Calculations on Ga7NAs6 [R3m] with PBE0-1/3 yield a calculated electronic band gap of 0.6 eV.

With r2SCAN+rVV10, we obtain for Fm-3m Ir(110) on F-43m InSb(110) a shortest film–substrate distance of 2.65 Å and an interface dipole potential step ΔV of 0.91 eV.

Calculations on Pb3Zn3WO6(PO4)2 [P321, no. 150] with DFT-r2SCAN yield a bulk modulus −V(∂P/∂V) of 84.8 GPa.

Calculations on Mn5O8 [C2/m] (at 300 K) with r2SCAN+U yield a κ_lat (a axis) of 11 W/(m·K), a κL along b of 15 W/(m·K) and a lattice thermal conductivity along [001] of 16 W/(m·K).

With rev-vdW-DF2, we obtain for Ba2AgCuAl6 [R-3m, no. 166] (remark: doubtful: it includes the strain energy of another functional's geometry) a formation energy from the elements of -0.2 eV per atom.

Calculations on the interface of In0.5625Ga0.4375As0.3125P0.6875 with Ga0.9375In0.0625As, (001) orientation, at the in-plane lattice constant of GaAs with HSE06+SOC yield a ΔEc (Ga0.9375In0.0625As relative to In0.5625Ga0.4375As0.3125P0.6875) of -0.012 eV, a ΔEv (In0.5625Ga0.4375As0.3125P0.6875 relative to Ga0.9375In0.0625As) of -0.235 eV, a calculated bandgap of In0.5625Ga0.4375As0.3125P0.6875 of 1.438 eV and a calculated bandgap of Ga0.9375In0.0625As of 1.191 eV.

Calculations on 1:2 ordered perovskite Ba3CoNb2O9 (under +4.5% shear between [0001] and [11-20]) with PBEsol+DMFT yield a calculated electronic band gap of 1.9 eV.

With r2SCAN+SOC, we obtain for mobile electrons in MgZrN2 [Pnma, no. 62] a peak thermoelectric power factor per relaxation time at 300 K of 7.2 ×10¹⁰ W/(m K² s), a peak thermoelectric power factor per relaxation time at 600 K of 17 ×10¹⁰ W/(m K² s) and a peak thermoelectric power factor per relaxation time at 900 K of 29 ×10¹⁰ W/(m K² s).

With r2SCAN+rVV10, we obtain for Y6FeI10 [P-1, no. 2] a site-resolved magnetic moment (Fe) of -1.05 Bohr magnetons.

With DFT-r2SCAN, we obtain for Y2ScRu [Imm2, no. 44] a plasma frequency of 3.26 eV, a √⟨v_F²⟩ of 3.40 ×10⁵ m/s, a ρλ of 16.6 ×10⁻¹⁶ Ω m², a lowest Drude plasma frequency of 2.59 eV, a highest plasma frequency ωp in any direction of 3.64 eV and a ρ × λ (best axis) of 12.6 ×10⁻¹⁶ Ω m².

Calculations on Rb2AgCuBr4Cl2 [I4/mmm, no. 139] with r2SCAN+U+rVV10 yield a hyperbolic bandwidth of 0.34 eV and a mean ε2 over 800–2500 nm (interband only, no Drude term) of 12.

With DFT-r2SCAN, we obtain for ScMgRuPd [P4mm] a 3d orbital population per Sc atom (occupied states) of 1.8, a centre of gravity of the occupied Sc 3d states with respect to the Fermi energy of -1.91 eV, a 4d orbital population per Ru atom (occupied states) of 7.8, a centre of gravity of the occupied Ru 4d states with respect to the Fermi energy of -1.45 eV, a 4d orbital population per Pd atom (occupied states) of 9.5 and a centre of gravity of the occupied Pd 4d states with respect to the Fermi energy of -3.18 eV.

Calculations on LaMgIrO6 [P312] with DFT-HSE06 yield a largest sphere-integrated Ir moment magnitude of 0.78 Bohr magnetons and a largest sphere-integrated O moment magnitude of 0.12 Bohr magnetons.

Calculations on HgSbP [R3m, no. 160] with DFT-PBEsol yield a polycrystalline shear modulus in the Voigt-Reuss-Hill approximation of 8.27 GPa, a modulus of elasticity (Hill average) of 22.50 GPa, a C11 of 60.86 GPa, a C12 of 31.20 GPa, a C13 of 18.97 GPa and a C33 of 22.85 GPa.

With r2SCAN+rVV10, we obtain for La4Bi3N2 [C2/m] a calculated electronic band gap of 0.0 eV.

Calculations on w-BN (300 K) with DFT-r2SCAN yield a κ_lat (a axis) of 680 W/(m·K), a κL along b of 680 W/(m·K) and a lattice thermal conductivity along [001] of 620 W/(m·K). As measured, BN (hexagonal) has a thermal conductivity of 0.62 W/(cm K) (in the basal plane, 293 K, pyrolytic (CVD), turbostratic). As measured, BN (hexagonal, P63/mmc) has a thermal conductivity of 1.7 W/(m K) (polycrystal, along c, 298 K, pyrolytic BN, textured).

With DFT-r2SCAN, we obtain for ordered Hf0.75Zr0.25Nb2 [R3m, no. 160] a C11 of 182 GPa, a C12 of 129 GPa, a C13 of 130 GPa, a C33 of 180 GPa, a C44 of 26.1 GPa and a C14 of 1.1 GPa.

Calculations on the (100) facet of C18H28Cl4N4O10S2Zn [P-1, no. 2] (top layer H, then H (out of CH2), a half layer of H, C, CH (out of CH2) and H) with r2SCAN+rVV10 yield a calculated forbidden gap width at the crystal surface of 3.63 eV.

With r2SCAN+rVV10, we obtain for Tl3Ho3US8 [R-3m, no. 166] an average electron effective mass of 10.00 m_e.

Calculations on ZnHgS2 [Pmn21] with PET-OMAD-S (machine-learned potential) yield an atomic volume of 23 Å3/atom.

With DFT-r2SCAN, we obtain for ScPuF6 [Fm-3m, no. 225] a density of states effective mass for electrons of 21 m_e, a Nc at 300 K of 2.4e+21 cm^-3, a CB1–CB2 separation within the CBM spin channel of 0.00 eV, an opposite-spin CB edge relative to the overall CB minimum of 1.53 eV, a DOS effective mass m*_DOS (holes) of 36 m_e and a valence band effective density of states Nv at 300 K of 5.4e+21 cm^-3.

Calculations on CsYSe3O8 [P-1] with DFT-r2SCAN yield a hole effective mass along a direction 12° from [1−10] of 3.1 m_e, a hole effective mass along a direction 10° from [11−1] of 4.0 m_e and a hole effective mass along a direction 8° from [101] of 15 m_e.

With DFT-r2SCAN, we obtain for La3LuO6 [P3m1, no. 156] (+1.2% [0001] uniaxial strain) (remark: without LO-TO splitting) a top zone-centre optical mode of 546 cm⁻¹.

With DFT-r2SCAN, we obtain for Zr3Co2Si7 [P2/m, no. 10] a Co–Si nearest-neighbor distance of 2.16 Å, a nearest-neighbour Si–Si distance of 2.34 Å and a Zr–Si nearest-neighbor distance of 2.76 Å.

With r2SCAN with HSE06 band edges, we obtain for a film of K on InGaAs2 (110) (remark: this method failed a lab check: a barrier's change between two contacts on one III–V crystal; this method failed a lab check: a barrier's change between two nitrides or other such compounds on Si or Ge) an n-type Schottky barrier of -0.304 eV and a p-type Schottky barrier of 0.823 eV.

Calculations on Cu2Ge3O8 [C2/m, no. 12] with LDA+U+SOC (remark: not the ground state) yield a largest local magnetic moment (spin contribution) of 0.683 Bohr magnetons and a largest absolute orbital contribution to an atom's magnetic moment of 0.072 Bohr magnetons.

With DFT-r2SCAN, we obtain for Lu3NbO7 [P-1, no. 2] a first-order pressure coefficient of the electronic gap of -12.8 meV/GPa, a calculated V(dE_g/dV) of 2.13 eV, a calculated rate of change of the minimum vertical gap with the natural logarithm of volume of 2.01 eV and a bulk modulus −V(∂P/∂V) of 166 GPa.

Calculations on CsRb6Au2O [P1, no. 1] with DFT-r2SCAN yield an electron count per formula unit in the interstitial region of 0.18.

Calculations on BaHf(BO3)2 [R-3c, no. 167] with DFT-r2SCAN yield a 2p orbital population per O atom (occupied states) of 5.0 and a mean energy of the filled oxygen 2p states measured from the valence band edge of -2.71 eV.

With r2SCAN+rVV10, we obtain for C14H13CoNO7 [P-1, no. 2] a K/μ of 3.11, a longitudinal wave velocity of 3.90 km/s, a shear wave velocity of 1.85 km/s, an average sound velocity of 2.08 km/s, a Debye characteristic temperature of 298 K and a κL,min of 0.98 W/(m·K).

With DFT-r2SCAN, we obtain for CaGaSnH [P3m1, no. 156] an in-plane (ab) electron effective mass of 0.32 m_e and a conduction-band effective mass along c of 0.25 m_e.

With DFT-r2SCAN, we obtain for the (100) facet of TaNb2Ir [P4_2/mmc, no. 131] (top layer a half layer of Nb, then Ta2Ir and, on the other side, top layer a half layer of Nb, then Nb2Ir) a mean specific surface energy of 2.91 J m⁻² and a tensile surface stress averaged over both faces and all in-plane directions of 3.1 N/m.